Computed values

Calculations on ZnCdTe2 (Pna21) (-3.6% uniaxial strain along [001]) with bond-order (force field) yield an energy relative to the unstrained cell of 8.511 meV/atom and a uniaxial stress, positive in tension of -2.440 GPa.
Calculations on a neutral Ni vacancy defect (Vac_Ni) (site 2 of 2) in Ni4MgO8 (R-3m) (26-atom cell, from the pure elements) with r2SCAN yield a formation energy of 5.86 eV.
With r2SCAN+rVV10, we obtain for SnGe4 (Imma) (-1.2% biaxial strain in the (100) plane) a calculated band gap of 0.00 eV.
With r2SCAN+U, we obtain for GaFeMnO4 (Imma) a calculated band gap of 1.50 eV.
With r2SCAN+rVV10, we obtain for C23H24Cl2CoN5O2P (P1) an other spins edge below the valence band top of 0.49 eV and an other spins edge above the conduction band bottom of 0.35 eV.
Calculations on BiAs2GaSe2Te4 (Pm) with rev-vdW-DF2 yield a volume of 28.0 Å³ per atom.
When CdTe (F-43m) is measured, the cohesive energy is 94.6 kcal/mol and the formation enthalpy is -92.5 kJ/mol (single crystal, 298 K). When CdTe (zincblende, F-43m) is measured, the density is 5.87 g/cm³. With r2SCAN+rVV10, we obtain for CdTe (P6422) an energy above hull of 72 meV/atom, a cohesive energy of 2.36 eV/atom, a density of 6.47 g/cm³ and a formation energy with spin-orbit coupling of -0.438 eV/atom.
Calculations on a Cr-for-Sn substitution (Cr_Sn) in Sn2Al2Ca2O9 (Pbcn) (in the growth that favours it most) with r2SCAN with HSE06 band edges yield a formation energy with Fermi level at valence band top (charge +2) of -2.14 eV and a formation energy with Fermi level at valence band top (charge -1) of 3.57 eV.
Calculations on the Zr-Si pair (Zr_Al–Si_Al) in AlN with HSE06 (remark: the host may rearrange around Si_Al–Zr_Al(-2); shallow levels aren't counted) yield a lowest stable charge of -2 e.
With r2SCAN+U, we obtain for HgIn2NpI6 (R3) an energy above hull of 144 meV/atom and a density of 4.85 g/cm³.
Calculations on a Ti-for-Si substitution (Ti_Si) in a-Na2Si2O5 with HSE06 (remark: this method failed its lab check; a learned potential made the glass; HSE06 spreads holes too much in silica; often metastable) yield a standard deviation over sites of the transition level above valence band (-1/-2) of 0.23 eV.
With HSE06+BSE, we obtain for B5N4As (I-4) a refractive index at 589 nm with excitons of 2.423.
With r2SCAN, we obtain for the (332) surface of Nb8Tc (I4/mmm) a surface energy of 2.64 J/m².
With PBEsol, we obtain for SnPb3S2Se2 (Pmm2) (remark: without LO-TO splitting) a highest zone-center phonon of 197 cm⁻¹.
With r2SCAN+rVV10, we obtain for C16H11Cl7CoN3 (P-1) an electrons per atom (filled shells, Co 3d) of 7.4, a band centre from the valence band top (filled shells, Co 3d) of -1.34 eV, an electrons per atom (filled shells, C 2p) of 2.7, a band centre from the valence band top (filled shells, C 2p) of -5.40 eV, an electrons per atom (filled shells, N 2p) of 3.4 and a band centre from the valence band top (filled shells, N 2p) of -5.40 eV.
Calculations on Ca2AlSbO6 (P21/c) with r2SCAN yield an energy above hull of 0.0 meV/atom, a cohesive energy of 5.53 eV/atom, a density of 4.90 g/cm³ and a formation energy with spin-orbit coupling of -2.794 eV/atom.
With PBEsol, we obtain for Sn4AgPd15 (P4/mmm) a lattice constant a of 3.972 Å, a lattice constant c of 19.73 Å, a density of 11.62 g/cm³ and a mean distance to the nearest neighbour of 2.785 Å.
Calculations on Ca9Ge3N2 (P-3m1) with r2SCAN yield a bulk modulus of 46 GPa.
With r2SCAN, we obtain for Ta4W4SiC amorphous alloy (remark: a learned potential made the glass; this method failed its lab check) a total thermal conductivity at 300 K of 4.72 W/(m K), an electronic thermal conductivity at 300 K of 4.20 W/(m K) and a vibrational thermal conductivity at 300 K of 0.51 W/(m K).
Calculations on NbCu2KSe4 (Ama2) with r2SCAN+rVV10 yield a shear modulus of 12.5 GPa, a Young's modulus of 32.5 GPa, a Poisson ratio of 0.30, a density of 4.72 g/cm³, a hydrostatic bulk modulus of 26.3 GPa and a universal anisotropy index of 1.2.
With r2SCAN, we obtain for Sn3AlZr5(0001) (P63/mcm) (Zr3Sn3-terminated, with Zr2Al beneath) a work function of 4.06 eV.
Calculations on AgCa2Sb2 (C2/m) with r2SCAN+rVV10 yield a field gradient Vzz (Ag) of 6.16 ×10²¹ V/m² and a field gradient's asymmetry (Ag) of 0.86.
With PBEsol, we obtain for Al (partner: sapphire(0001)) a work of adhesion to sapphire(0001) by PBEsol of 0.76 J/m².
With rVV10, we obtain for SnBa2I6 (C2/m) (remark: doubtful) a hole mass (harmonic mean over directions) of 1.350 m_e.
With r2SCAN, we obtain for MnZn3S4 (P3m1) (at 300 K) a frequency below which heat is carried (50%) of 50 cm-1 and a frequency below which heat is carried (90%) of 99 cm-1.
With r2SCAN, we obtain for SnIrCa4 (C2/c) a volume of 29.7 Å³ per atom.
Calculations on Cs3Nb2AsSe11 (Cc) with rVV10 yield a calculated least direct gap of 1.14 eV.
Calculations on ZnPtY (P-62m) with r2SCAN (remark: metallic, and in good metals electrons carry most of the heat) yield a bulk over shear modulus of 3.35, a longitudinal sound speed of 3.97 km/s, a transverse sound speed of 1.83 km/s, a mean sound speed of 2.06 km/s, a Debye temperature of 228 K and a minimum lattice thermal conductivity of 0.59 W/(m K).
Calculations on SnInPd6 (P4/mmm) with r2SCAN yield a mean interband ε2 from 800 to 2500 nm of 31.
Calculations on Zn2LaSrSi2(0001) (P-3m1) (Sr-terminated, with ZnSi beneath) with r2SCAN yield a work function of 3.18 eV.
Calculations on a N-for-S substitution (N_S) in AlCu2BS4 (I-4) (in the growth that favours it most) with r2SCAN with HSE06 band edges yield a formation energy with Fermi level at valence band top (charge -1) of 3.83 eV.
Calculations on a Cr-for-Mo substitution (Cr_Mo) in bulk Janus 3R-MoSeS (in the growth that favours it most) with r2SCAN+rVV10 with HSE06 band edges yield a formation energy with Fermi level at valence band top (charge 0) of 0.92 eV, a formation energy with Fermi level at valence band top (charge -1) of 1.73 eV, a formation energy with Fermi level at valence band top (charge -2) of 3.03 eV and a formation energy with Fermi level at valence band top (charge -3) of 4.80 eV.